r²SCAN+rVV10 gives half-Heusler LiCaAs (No. 216) a unit cell volume of 291.1 Å³ and a number of formula units Z of 4. DFT-PBEsol predicts that TaWC (No. 156) has a cell volume of 38.77 Å³ and a number of atoms in the cell of 3. PBE+SOC gives zinc blende magnesium telluride a unit cell volume of 280.4 Å³ and a number of atoms in the cell of 8. DFT-PBEsol predicts that BaSrCd2Hg2 (Imm2) has a unit cell volume of 331.5 Å³ and a number of formula units Z of 2.